Calculated properties

Formula; Space group; Functional; ΔE_hull [meV atom⁻¹]; Cohesion energy [eV/atom]; Total density of states (TDOS) at EF [per eV per atom]; Band value of the electronic specific heat coefficient [mJ/(mol K²)]; D_calc [g/cc]; SOC-corrected formation energy [eV/atom]
ScIrGa2; P21/m; r2SCAN; 26; 5.00; 0.55; 5.16; 9.36; -0.790
UTh₂La₃N₆; C2/m; r2SCAN; 0.0; 6.49; 0.34; 9.7; 9.64; -1.685